Zr6PtAg [Pm-3]; EAM (force field); volume of the conventional unit cell 174.5 Å³; number of atoms in the cell 8
ordered Zr0.5Ti0.5Ta2Mo3 [C2/m]; HSE06 hybrid DFT; unit cell volume (24 atoms) 399.1 Å³; volume per atom 16.63 Å³